[TPSS] Ti4SnC2Se (P-6m2): E_form = -1.01 eV atom⁻¹
[DFT (PBEsol)] GaAl2B2P5 (R3m): E_form = -0.25 eV atom⁻¹
[r2SCAN+rVV10] Cs2PtTe2 (Cmmm): E_form = -0.98 eV atom⁻¹
[hybrid DFT (HSE06)] BeSiSb2 (I-42d): E_form = 0.01 eV atom⁻¹
[DFT (r2SCAN)] monoclinic Cs1 I1 O8 P2 (C2/m): E_form = -1.68 eV atom⁻¹
[PET-OMat-S (machine-learned potential)] Cu4SnGeS2Te4 (Pmm2), 1 + 1 superlattice: E_form = -0.17 eV atom⁻¹
[AM05] CsRbLi2Hg2Te4 (Cmm2): E_form = -0.80 eV atom⁻¹
[DFT (r2SCAN)] Y3Mg2Os (P4/mmm): E_form = -0.17 eV atom⁻¹
[MACE-MPA-0 (machine-learned potential)] monoclinic Ba1 O3 Sn2 (C2/c): E_form = -1.94 eV atom⁻¹
[DFT (r2SCAN)] cubic Ga12 La4 Pd1 (Im-3m): E_form = -0.63 eV atom⁻¹
[DFT (r2SCAN)] rhombohedral Cl1 H3 Na4 (R-3m): E_form = -0.71 eV atom⁻¹
[r2SCAN+rVV10] triclinic Mg2 O6 P1 Y1 (P-1): E_form = -3.15 eV atom⁻¹
[r2SCAN+rVV10] InSbS3 (R3m): E_form = -0.51 eV atom⁻¹
[DFT (r2SCAN)] rhombohedral Ag8 Au1 Ca3 (R3m): E_form = -0.24 eV atom⁻¹
[HSE06+D3(BJ)] monoclinic Se6 Sn2 Ta1 (C2/m) (remark: doubtful: it includes the strain energy of another functional's geometry): E_form = -0.53 eV atom⁻¹
[PBE+U] CsMnBr3 (P63/mmc): E_form = -1.46 eV atom⁻¹